| compound | symmetry | theory | result |
|---|---|---|---|
| Sb4Al2P3As3 | P3m1 | PBE | cell volume 376.4 Å³; number of formula units Z 1 |
| ordered Zr0.5Ti0.5O2 | Pmc21 | PBE | conventional cell volume 135.0 Å³; number of atoms in the cell 12 |
| In2SnS | Cm | PBEsol | volume of the conventional unit cell (8 atoms) 252.0 Å³ |
| Ag3Zr2 | I4/mmm | rev-vdW-DF2 | unit-cell volume (10 atoms) 192.3 Å³ |
| BaCu2Ga2 | P4/nmm | PBEsol | volume of the unit cell (10 atoms) 197.1 Å³ |
| ordered Al0.625Ga0.375N | C222 | PET-MAD-S 1.6 (machine-learned potential) | unit-cell volume (32 atoms) 277.1 Å³ |
| thorium tetraboride | P4/mbm | r²SCAN | volume of the unit cell 217.2 Å³; number of formula units Z 4 |
| Al4PtRh3 | Pmmm | HSE06 | unit cell volume (Z = 1) 107.4 Å³ |
| AISe | Ibam | r2SCAN+rVV10 | unit cell volume (Z = 4) 391.8 Å³ |
| ordered Zn0.5Hg0.5As2 | F222 | r²SCAN | unit cell volume 569.6 Å³; number of atoms in the cell 24 |
| BST 50/50 | R3m | PBEsol | volume of the unit cell (hexagonal axes, 30 atoms) 367.9 Å³ |
| CrMn3O4 | P-42m | r2SCAN+U | cell volume 100.8 Å³; number of atoms in the cell 8 |